DFT (r2SCAN) gives trigonal Ca₃Au₁₄Bi [P3m1, No. 156] a states at the Fermi level per eV per atom of its element (Ca 3d) of 0.18, a states at the Fermi level per eV per atom of its element (Au 5d) of 0.066, a states at the Fermi level per eV per atom of its element (Bi 6s) of 0.028 and a states at the Fermi level per eV per atom of its element (Bi 6p) of 0.60.

DFT (r2SCAN) predicts that tetragonal LaPtAgAl₂ [P4/nmm, No. 129] has a states at the Fermi level per eV per atom of its element (La 5d) of 1.00, a states at the Fermi level per eV per atom of its element (La 4f) of 0.082, a states at the Fermi level per eV per atom of its element (Pt 5d) of 0.24, a states at the Fermi level per eV per atom of its element (Ag 4d) of 0.079 and a states at the Fermi level per eV per atom of its element (Al 3p) of 0.67.

DFT (r2SCAN) gives BaIr2Zn3 [Cmcm] a states at the Fermi level per eV per atom of its element (Ba 5d) of 0.56, a states at the Fermi level per eV per atom of its element (Ir 5d) of 0.94 and a states at the Fermi level per eV per atom of its element (Zn 3d) of 0.024.

DFT (r2SCAN) predicts that tetragonal Ba₂Pt₅P [I4mm, No. 107] has a states at the Fermi level per eV per atom of its element (Ba 5d) of 0.089, a states at the Fermi level per eV per atom of its element (Pt 5d) of 0.18 and a states at the Fermi level per eV per atom of its element (P 3p) of 0.14.

DFT (r2SCAN) gives V4Cr2Mn3 [P-3m1] a states at the Fermi level per eV per atom of its element (V 3d) of 0.50, a states at the Fermi level per eV per atom of its element (Cr 3d) of 0.25 and a states at the Fermi level per eV per atom of its element (Mn 3d) of 0.23.

DFT (r2SCAN) predicts that tetragonal La₂CuZn₃Ge₄ [P4̄m2, No. 115] has a states at the Fermi level per eV per atom of its element (La 5d) of 0.24, a states at the Fermi level per eV per atom of its element (La 4f) of 0.12, a states at the Fermi level per eV per atom of its element (Cu 3d) of 0.064, a states at the Fermi level per eV per atom of its element (Zn 3d) of 0.009, a states at the Fermi level per eV per atom of its element (Ge 4s) of 0.028 and a states at the Fermi level per eV per atom of its element (Ge 4p) of 0.22.

DFT (r2SCAN) predicts that Zr2NiGeSi [C2/m] has a states at the Fermi level per eV per atom of its element (Zr 4d) of 1.05, a states at the Fermi level per eV per atom of its element (Ni 3d) of 0.60, a states at the Fermi level per eV per atom of its element (Ge 4s) of 0.007, a states at the Fermi level per eV per atom of its element (Ge 4p) of 0.14 and a states at the Fermi level per eV per atom of its element (Si 3p) of 0.16.

DFT (r2SCAN) gives BaPd2P [Cmmm] a states at the Fermi level per eV per atom of its element (Ba 5d) of 0.22, a states at the Fermi level per eV per atom of its element (Pd 4d) of 0.17 and a states at the Fermi level per eV per atom of its element (P 3p) of 0.27.

DFT (r2SCAN) gives tetragonal TiAu [P4/mmm, No. 123] a states at the Fermi level per eV per atom of its element (Ti 3d) of 1.10 and a states at the Fermi level per eV per atom of its element (Au 5d) of 0.14.

DFT (r2SCAN) gives Y3CuGa3Sn2 [P-62m] a states at the Fermi level per eV per atom of its element (Y 4d) of 0.56, a states at the Fermi level per eV per atom of its element (Cu 3d) of 0.12, a states at the Fermi level per eV per atom of its element (Ga 4s) of 0.050, a states at the Fermi level per eV per atom of its element (Ga 4p) of 0.17, a states at the Fermi level per eV per atom of its element (Sn 5s) of 0.012 and a states at the Fermi level per eV per atom of its element (Sn 5p) of 0.23.

DFT (r2SCAN) gives cubic MgHfRuIr [F4̄3m, No. 216] a states at the Fermi level per eV per atom of its element (Hf 5d) of 0.60, a states at the Fermi level per eV per atom of its element (Ru 4d) of 0.67 and a states at the Fermi level per eV per atom of its element (Ir 5d) of 0.34.

r2SCAN+rVV10 gives orthorhombic BaAg₂SiTe₄ [I222, No. 23] a states at the Fermi level per eV per atom of its element (Ag 4d) of 0.007, a states at the Fermi level per eV per atom of its element (Ba 5d) of 0.019, a states at the Fermi level per eV per atom of its element (Si 3p) of 0.001, a states at the Fermi level per eV per atom of its element (Te 5s) of 0.00 and a states at the Fermi level per eV per atom of its element (Te 5p) of 0.021.